DFT results

Q: What does DFT-r2SCAN give for tetragonal intermetallic LaSc5Ru4 (space group P4/mmm, tetragonal)?
A: The bulk modulus is 92 GPa.

Q: What does r2SCAN+rVV10 with HSE06 band edges give for a NbPd3(001) [I4/mmm] contact to Cu3NbSe4(100) [P-43m] (remark: this method failed a lab check: a barrier's change between two metals on one substrate)?
A: The electron barrier is 0.784 eV and the hole barrier is 1.36 eV.

Q: What does r2SCAN+rVV10 give for chalcopyrite zinc silicon diarsenide?
A: The bulk modulus is 80 GPa.

Task: estimate the r2SCAN+rVV10 result for monoclinic ordered Ba0.75Ca0.25Te (space group P2/c, monoclinic).
Answer: hole mass (along b) 0.63 m_e, hole mass (at 9° from [101]) 0.64 m_e and hole mass (at 9° from [10−1]) 0.75 m_e

Q: What does DFT-r2SCAN give for monoclinic rubidium lithium beryllium chloride (RbLiBeCl4) (space group P2_1/m, monoclinic)?
A: The mean Bader basin volume (Rb) is 28.5 Å³, the mean Bader basin volume (Li) is 3.8 Å³, the mean Bader basin volume (Be) is 1.8 Å³ and the mean Bader basin volume (Cl) is 32.5 Å³.

Task: estimate the DFT-r2SCAN result for the (100) face of tetragonal In2TeS4 (space group I4/m, tetragonal) (14.5 Å film).
Answer: surface ionization energy 6.31 eV

In the lab, Pu2O2S (P-3m1) shows a density of 9.95 g/cm³ (X-ray).
Q: What does DFT-r2SCAN give for Pu2O2S (space group P-3m1)?
A: The density is 10.18 g/cm³, the energy above competing phases is -80 meV/atom and the cohesive energy is 6.15 eV/atom.

Task: estimate the r2SCAN+rVV10 result for monoclinic C7H11NO3S (space group Cc, monoclinic).
Answer: shear modulus 7.1 GPa, Young's modulus 18.6 GPa, Poisson ratio 0.30, density 1.67 g/cm³, hydrostatic bulk modulus 15.3 GPa and universal anisotropy index 1.6

Q: What does r2SCAN + spin-orbit coupling give for tetragonal niobium rhodium gallium antimonide (Nb2Rh2GaSb) (space group I-42d, tetragonal) (remark: The undoped crystal's own electrons and holes change the coefficient by 10 μV/K or more up to 10¹⁸ per cm³ at 600 K and up to 10¹⁹ at 900 K, and the second set's often at heavier doping and lower temperature too. Those values, of which some even have their sign reversed, hang on the gap, and on giving electrons and holes the same relaxation time. HSE06 gives these bands a gap of 0.91 eV)?
A: The undoped Seebeck coefficient (300 K) is -258 μV/K, the undoped Seebeck coefficient (600 K) is -163 μV/K and the undoped Seebeck coefficient (900 K) is -156 μV/K.

Q: What does DFT-r2SCAN give for substitutional Au next to the C interstitial (Au_Si–C_i) in elemental silicon-I (remark: Au_Si–C_i(-1) can rearrange into a lower defect; Au_Si–C_i can rearrange into a lower defect)?
A: The binding energy (positive if they attract) (Au_Si(-1) + C_i(0) → Au_Si–C_i(-1)) is 1.50 eV.

As measured, FeSi2 (β, Cmce) has a band gap of 0.86 eV (77 K, indirect, optical measurements).
Task: estimate the GW (G0W0@HSE06) result for tetragonal iron disilicide (space group P4_2/mnm, tetragonal).
Answer: calculated band gap 1.25 eV

Q: What does DFT-r2SCAN give for TaNi3Pd2 (space group Cmmm)?
A: The field gradient Vzz (Ta) is -3.10 ×10²¹ V/m², the field gradient's asymmetry (Ta) is 0.09, the quadrupole coupling size (Ta) is 237 MHz, the highest NQR line (Ta) is 50.8 MHz, the field gradient Vzz (Pd) is -5.07 ×10²¹ V/m² and the field gradient's asymmetry (Pd) is 0.06.

Task: estimate the r2SCAN+rVV10 with HSE06 band edges result for W(110) in contact with LiAlO2(100).
Answer: electron barrier 2.41 eV

Q: What does r2SCAN+rVV10 shifted to the HSE06 gap give for monoclinic cesium rubidium zirconium chloride (CsRb2ZrCl8) (space group P2/m, monoclinic)?
A: The refractive index at long wavelengths is 2.12, the electronic permittivity is 4.49, the birefringence at long wavelengths is 1.012, the birefringence at 589 nm is 0.389, the onset of direct absorption at 1 per μm is 1.82 eV and the calculated onset above band gap is 0.00 eV.

Task: estimate the DFT-r2SCAN result for monoclinic Sr2IO5 (space group C2, monoclinic).
Answer: net moment 0.00 μB per atom

Task: estimate the DFT-PBEsol result for BaSr2ZnTe4 (space group P2/m).
Answer: hole mass (harmonic mean over directions) 0.260 m_e

Q: What does r2SCAN+rVV10 give for Fd-3m TiW(110) [bcc (110)] on I-42m Cu2HgGeS4(110) (remark: this method failed a lab check: work of separation)?
A: The work of separation is 3.08 J/m².

Task: estimate the r2SCAN with HSE06 band edges result for O incorporated on the N sublattice (O_N) in tetragonal ordered CaGe0.5Si0.5N2 (space group I-4, tetragonal) (in equilibrium with the phases into which the crystal would decompose).
Answer: formation energy with Fermi level in mid gap 1.58 eV

Task: estimate the DFT-r2SCAN result for orthorhombic intermetallic Y2Co2Ga (space group Immm, orthorhombic).
Answer: states at the Fermi level per eV per atom of its element (Y 4d) 0.33, states at the Fermi level per eV per atom of its element (Co 3d) 0.27, states at the Fermi level per eV per atom of its element (Ga 4s) 0.014 and states at the Fermi level per eV per atom of its element (Ga 4p) 0.33

Q: What does r2SCAN+rVV10 with HSE06 band edges give for Sb on Ge's site in Ag2CdGeTe2Se2 (space group C2)?
A: The transition level above valence band (+1/0) is 0.49 eV and the transition level below conduction band (+1/0) is 0.30 eV.

Task: estimate the r2SCAN+rVV10 with HSE06 band edges result for a vertical ZrSeS/PtSe2 heterostructure of monolayers (remark: this method failed a lab check: barrier for holes).
Answer: hole barrier from the lower sheet into the upper 0.340 eV

Q: What does DFT-PBEsol give for trigonal intermetallic Cu2In3 (space group P-3m1, trigonal) (on the lattice of Ni2In3)?
A: The lowest optical phonon at the zone centre (negative if imaginary) is 88.60 cm⁻¹.

Q: What does DFT-PBEsol give for tetragonal intermetallic Ti5Ag3 (space group P-4m2, tetragonal)?
A: The lowest optical phonon at the zone centre (negative if imaginary) is 102.3 cm⁻¹.

Task: estimate the DFT-r2SCAN result for Sr2LaTaO6 (space group P21/c).
Answer: nearest neighbours (Ta–O) 2.00 Å, nearest neighbours (La–O) 2.38 Å and nearest neighbours (Sr–O) 2.50 Å